DFT results

CuAlSbI (Pmm2) by hybrid DFT (HSE06) → net moment 0.00 μB/formula unit
CeNiSi (I4$_{1}$md, No. 109) by DFT (r2SCAN) → magnetic moment per formula unit 0.59 μB
LaSe2 (P21/c) by hybrid DFT (HSE06) → magnetic moment 0.00 μB per formula unit
SrCr$_{3}$Si (P4/nmm, No. 129) by DFT (r2SCAN) → total spin moment per formula unit 0.00 μB
GaRuO$_{4}$ (P2$_{1}$/c, No. 14) by DFT (r2SCAN) → magnetic moment 0.00 μB/formula unit
Sr$_{2}$Ca$_{7}$N$_{6}$ (Cm, No. 8) by DFT (r2SCAN) → total spin moment per formula unit 0.00 μB
Mn$_{4}$Cd$_{9}$In (Cmcm, No. 63) by DFT (PBE) → total spin moment 0.15 μB/formula unit
Ta$_{2}$NbN$_{5}$ (C2/m, No. 12) by DFT (r2SCAN) → magnetic moment 0.00 μB/formula unit
ZnAuF$_{3}$ (P4$_{2}$/mmc, No. 131) by DFT (r2SCAN) → net magnetic moment per formula unit 0.00 μB
ZrCo$_{2}$H$_{4}$ (I4$_{1}$/a, No. 88) by DFT (PBEsol) (remark: another spin order may be lower) → total spin moment 2.26 μB per formula unit
Ni$_{6}$MnO$_{8}$ (Cm, No. 8) by r2SCAN+U → net magnetic moment 3.0 μB per formula unit
La$_{2}$PtCu$_{3}$ (Imm2, No. 44) by DFT (PBEsol) → net magnetic moment 0.00 μB/formula unit